| compound | space group | method | remark | result |
|---|---|---|---|---|
| NbSe₄W | Cm | rVV10 | - | min. optical phonon freq. at Γ (imag. as negative) 92.24 1/cm |
| FeS₆Ta₂ | C2/m | r2SCAN+rVV10 | - | Drude plasma frequency 1.57 eV; root-mean-square Fermi velocity 3.74 ×10⁵ m/s; resistivity–mean free path product (ρλ) 81.6 ×10⁻¹⁶ Ω m²; min. plasma freq. 0.26 eV; maximum Drude plasma frequency 2.63 eV; resistivity × MFP along the best axis 29.6 ×10⁻¹⁶ Ω m² |
| amorphous Ag13Te87 | - | r2SCAN with HSE06's shift | a learned potential made the glass | index of refraction (n) for 1550 nm light 5.465 |
| Sr3O2(PO4) | Cmc21 | r2SCAN and HSE06 | signs depend on the cell's orientation | piezoelectric constant e15 0.09 C m⁻²; piezoelectric constant e24 -0.22 C m⁻²; piezoelectric constant e31 -0.22 C m⁻²; piezoelectric constant e32 -0.43 C m⁻²; piezoelectric constant e33 -0.51 C m⁻² |